Q: What does PBEsol+DMFT give for Nb3Au2 [I4/mmm]?
A: The Sommerfeld coefficient is 9.380 mJ/(mol K²).